Calculated properties

| Crystal | Symmetry | Method | Remark | Result |
|---|---|---|---|---|
| Sn2OF5 | No. 12 | DFT-PBE | - | conventional cell volume (Z = 4) 483.8 Å³ |
| SnCuLaS3 | No. 11 | SevenNet-l3i5 (machine-learned potential) | doubtful: it relaxed to a cell whose proportions differ from the given one's by over 8% | unit-cell volume 293.6 Å³; number of formula units Z 2; volume per atom 24.47 Å³ |
| SnV2 | No. 139 | OFR2 | - | unit cell volume 92.77 Å³; number of formula units Z 2 |
| AuPd2W3Hf6 | No. 65 | r2SCAN+D3(BJ) | - | unit cell volume (24 atoms) 434.8 Å³ |
| OsZrSi | No. 62 | DFT-r2SCAN | - | unit-cell volume 194.3 Å³; number of formula units Z 4 |
| fluorite-type LuH2 | - | revPBE | - | unit cell volume (Z = 4) 128.8 Å³ |
| NbMoIr6 | P-6m2 | DFT-r2SCAN | - | unit-cell volume (8 atoms) 116.8 Å³ |
| FeGeP2 | I-42d | DFT-r2SCAN | - | conventional cell volume 307.4 Å³; number of atoms in the cell 16; volume per atom 19.21 Å³ |
| NaC | No. 71 | PET-OMat-S (machine-learned potential) | - | unit-cell volume 144.9 Å³; number of atoms in the cell 8 |
| ZnYMgCa | No. 99 | DFT (LDA) | - | unit-cell volume (4 atoms) 97.59 Å³; volume per atom 24.40 Å³ |
| Sr2GaSbO6 | I4/m | mBEEF | - | volume of the conventional unit cell 247.4 Å³; number of atoms in the cell 20 |
| Ga2TaScAs2 | No. 22 | SevenNet-l3i5 (machine-learned potential) | - | volume of the unit cell (Z = 4) 430.4 Å³ |
| Ag3SbS4 | No. 31 | DFT-HSE06 | - | unit-cell volume 394.2 Å³; number of atoms in the cell 16 |
| Bi3CoHf5 | No. 193 | DFT-PBE | - | unit cell volume 391.5 Å³; number of atoms in the cell 18; volume per atom 21.75 Å³ |
| Na6AsPS8 | No. 6 | PET-MAD-S 1.6 (machine-learned potential) | - | unit-cell volume 421.3 Å³; number of atoms in the cell 16 |
| ZnMgAs2 | No. 29 | r2SCAN+rVV10 | - | cell volume 330.6 Å³; number of formula units Z 4; volume per atom 20.66 Å³ |
| Sc2Ge2Te5 | No. 164 | rev-vdW-DF2 | - | unit cell volume 256.7 Å³; number of formula units Z 1; volume per atom 28.52 Å³ |
| Y2Sc3N5 | No. 71 | DFT-PBEsol | - | cell volume V (Z = 2) 248.6 Å³; volume per atom 12.43 Å³ |
| TaRbP2O8 | No. 12 | PET-MAD-S 1.6 (machine-learned potential) | - | volume of the conventional unit cell 379.7 Å³; number of atoms in the cell 24; volume per atom 15.82 Å³ |
| SnGe | Pmma | BLYP | - | cell volume V (4 atoms) 130.1 Å³ |
| SnSSe | No. 26 | MACE-MPA-0+D3(BJ) (machine-learned potential) | - | volume of the unit cell (12 atoms) 286.7 Å³ |
| Al5Ga3Sb7As | No. 1 | DFT-r2SCAN | - | unit cell volume 455.4 Å³; number of formula units Z 1 |
| LiNa3H8O4Cl4 | No. 12 | DFT-PBE | - | volume of the unit cell 553.0 Å³; number of formula units Z 2 |
| NaKSe | No. 129 | DFT-PBEsol | - | unit cell volume 170.0 Å³; number of formula units Z 2; volume per atom 28.33 Å³ |